Simulation summary

## NaInGaI3 (P21/m, monoclinic)
r2SCAN+rVV10 results
ΔHf: -0.74 eV atom⁻¹

## Y3Zn2Ga (P4/mmm, tetragonal)
r²SCAN results
ΔHf: -0.48 eV atom⁻¹

## W4GaGeC2 (P-6m2, hexagonal)
PET-OMat-S (machine-learned potential) results
ΔHf: 0.10 eV atom⁻¹

## Ga2Ge2Te (I41/amd, tetragonal)
r²SCAN results
ΔHf: -0.17 eV atom⁻¹

## Ca8Rh2In (C2)
r²SCAN results
ΔHf: -0.28 eV atom⁻¹

## ordered BaZn2Al0.5Ga0.5Sn (Amm2, orthorhombic)
r²SCAN results
ΔHf: -0.40 eV atom⁻¹

## La4Tl3 (R-3)
SOGGA results
remark: doubtful: it includes the strain energy of another functional's geometry
ΔHf: -0.40 eV atom⁻¹

## C2H6Ca (P21/c)
PET-OMat-S (machine-learned potential) results
remark: doubtful: it includes the strain energy of another functional's geometry
ΔHf: -0.22 eV atom⁻¹

## NiPd4AlP (P4/mmm, tetragonal)
r²SCAN results
ΔHf: -0.59 eV atom⁻¹

## Y6In2C (Fm-3m)
r²SCAN results
ΔHf: -0.53 eV atom⁻¹

## PdCrO4 (C2/c, monoclinic)
r²SCAN results
ΔHf: -1.31 eV atom⁻¹

## ordered ScAs0.375P0.125Sb0.5 (I4/mmm, tetragonal)
MACE-MPA-0 (machine-learned potential) results
ΔHf: -1.08 eV atom⁻¹

## Ca2TiPbO6 (Fm-3m)
GGA-PBEsol results
ΔHf: -2.33 eV atom⁻¹

## Na2RuO2Cl4 (I4/mmm, tetragonal)
r²SCAN results
ΔHf: -1.26 eV atom⁻¹

## NaTcCl5 (C2/c)
r2SCAN+rVV10 results
ΔHf: -1.34 eV atom⁻¹

## LiTl (Pm-3m)
r²SCAN results
ΔHf: -0.25 eV atom⁻¹
observed: formation enthalpy -53.6 kJ/mol (B2)

## TiTa3 (P4/mmm, tetragonal)
r²SCAN results
ΔHf: 0.06 eV atom⁻¹

## Cu3Al2Se6 (I-42d, tetragonal)
r²SCAN results
ΔHf: -0.49 eV atom⁻¹

## Rb3LaPu2S6 (C2/m, monoclinic)
r2SCAN+rVV10 results
ΔHf: -2.03 eV atom⁻¹

## Lu5NiPb3 (P63/mcm)
r²SCAN results
ΔHf: -0.55 eV atom⁻¹

## Cd2Sn3O8 (C2/m, monoclinic)
WC results
ΔHf: -1.49 eV atom⁻¹

## Tl3HBr4 (Pmn21, orthorhombic)
r2SCAN+rVV10 results
ΔHf: -0.74 eV atom⁻¹

## Ni3Si0.75Ge0.25 (Pm-3m, cubic), random substitutional alloy
r²SCAN results
ΔHf: -0.39 eV atom⁻¹

## CeCrS3 (Pnma)
r²SCAN results
ΔHf: -1.75 eV atom⁻¹

## SnSi3As4S4 (P1)
PET-OMat-S+D3(BJ) (machine-learned potential) results
ΔHf: -0.29 eV atom⁻¹

## A15 triniobium germanide (Pm-3n, cubic)
BEEF-vdW results
ΔHf: -0.27 eV atom⁻¹

## Sr3Ag7Zn2 (R-3m, rhombohedral)
r²SCAN results
ΔHf: -0.21 eV atom⁻¹

## MgZn7S7Se (P3m1)
r²SCAN results
ΔHf: -1.03 eV atom⁻¹

## olivine-type Mg2SiSe4
r²SCAN results
ΔHf: -1.08 eV atom⁻¹

## Hf5AuBi2 (I4/mcm, tetragonal)
r2SCAN+rVV10 results
ΔHf: -0.30 eV atom⁻¹

## Mg8Pt2Ag (Imm2, orthorhombic)
r²SCAN results
ΔHf: -0.44 eV atom⁻¹

## Na2TlHoI6 (R3, rhombohedral)
r2SCAN+rVV10 results
ΔHf: -1.35 eV atom⁻¹